When tetragonal AsMgOY (space group P4/nmm, no. 129) is calculated with HSE (remark: doubtful), the mean electron mass is 0.99 m_e.

When rhombohedral BiNbO6Sn2 (space group R3, no. 146) is calculated with r²SCAN, the mean electron mass is 1.23 m_e.